{"formula": "Lu4Te3O4", "sg": "No. 12", "xc": "r²SCAN", "avg. distance from O to its 4 NNs [Å]": 2.272}